Calculated properties

When Ti6RhSb2 [P-62m] is calculated with r2SCAN meta-GGA, the energy above hull is 50 meV/atom, the cohesive energy is 4.83 eV/atom, the states at Fermi level is 0.73 per eV per atom, the unenhanced Sommerfeld coefficient is 15.48 mJ/(mol K²), the density is 6.54 g/cm³ and the formation energy with spin-orbit coupling is -0.539 eV/atom. When La8IrSn2 [C2/m] is calculated with r2SCAN meta-GGA, the energy above hull is 64 meV/atom, the cohesive energy is 4.65 eV/atom, the states at Fermi level is 1.03 per eV per atom, the unenhanced Sommerfeld coefficient is 26.7 mJ/(mol K²), the density is 7.25 g/cm³ and the formation energy with spin-orbit coupling is -0.551 eV/atom. We ran r2SCAN meta-GGA on VCoRhZn [F-43m] and found that its energy above hull is 26 meV/atom, its cohesive energy is 4.39 eV/atom, its states at Fermi level is 0.43 per eV per atom, its unenhanced Sommerfeld coefficient is 4.04 mJ/(mol K²) and its density is 9.14 g/cm³. When Cu6OF11 [Amm2] is calculated with r2SCAN meta-GGA, the energy above hull is 52 meV/atom, the cohesive energy is 3.67 eV/atom, the states at Fermi level is 0.13 per eV per atom, the unenhanced Sommerfeld coefficient is 5.6 mJ/(mol K²) and the density is 4.79 g/cm³. When Zr2NiAl5 [Pbam] is calculated with r2SCAN meta-GGA, the energy above hull is 75 meV/atom, the cohesive energy is 4.81 eV/atom, the states at Fermi level is 0.33 per eV per atom, the unenhanced Sommerfeld coefficient is 6.16 mJ/(mol K²) and the density is 4.78 g/cm³. When La3Al4 [Immm] is calculated with r2SCAN meta-GGA, the energy above hull is 49 meV/atom, the cohesive energy is 4.19 eV/atom, the states at Fermi level is 0.61 per eV per atom, the unenhanced Sommerfeld coefficient is 10.01 mJ/(mol K²) and the density is 4.41 g/cm³. We ran r2SCAN meta-GGA on SrPdO2 [Cmme] and found that its energy above hull is 81 meV/atom, its cohesive energy is 4.71 eV/atom, its states at Fermi level is 0.38 per eV per atom, its unenhanced Sommerfeld coefficient is 3.56 mJ/(mol K²) and its density is 6.63 g/cm³. When Ba5IrSb2 [Pnma] is calculated with r2SCAN+rVV10, the energy above hull is 0.0 meV/atom, the cohesive energy is 3.98 eV/atom, the states at Fermi level is 0.19 per eV per atom, the unenhanced Sommerfeld coefficient is 3.68 mJ/(mol K²), the density is 6.11 g/cm³ and the formation energy with spin-orbit coupling is -0.927 eV/atom. We ran r2SCAN meta-GGA on CrRh2Pt3 [Fddd] and found that its energy above hull is 34 meV/atom, its cohesive energy is 5.42 eV/atom, its states at Fermi level is 1.15 per eV per atom, its unenhanced Sommerfeld coefficient is 16.32 mJ/(mol K²), its density is 16.14 g/cm³ and its formation energy with spin-orbit coupling is -0.188 eV/atom. We ran r2SCAN meta-GGA on CuPtSe4 [P2/m] and found that its energy above hull is 63 meV/atom, its cohesive energy is 3.51 eV/atom, its states at Fermi level is 0.42 per eV per atom, its unenhanced Sommerfeld coefficient is 5.88 mJ/(mol K²), its density is 7.64 g/cm³ and its formation energy with spin-orbit coupling is -0.228 eV/atom. When Ca2ScPt7As3 [I-4m2] is calculated with r2SCAN meta-GGA, the energy above hull is 0.0 meV/atom, the cohesive energy is 5.36 eV/atom, the states at Fermi level is 0.30 per eV per atom, the unenhanced Sommerfeld coefficient is 9.1 mJ/(mol K²), the density is 11.99 g/cm³ and the formation energy with spin-orbit coupling is -0.970 eV/atom. We ran r2SCAN meta-GGA on Ni5As [C2/m] and found that its energy above hull is 63 meV/atom, its cohesive energy is 4.42 eV/atom, its states at Fermi level is 1.05 per eV per atom, its unenhanced Sommerfeld coefficient is 14.82 mJ/(mol K²) and its density is 9.23 g/cm³.